DFT-r2SCAN run on monoclinic bismuth gallium oxide BiGaO3 [Cm] (remark: without LO-TO splitting) finished: maximum zone-center phonon frequency (no LO-TO splitting) = 650 cm⁻¹
DFT-PBEsol run on tetragonal intermetallic CaLaNi [I4mm] (remark: without LO-TO splitting) finished: maximum zone-center phonon frequency (no LO-TO splitting) = 174 cm⁻¹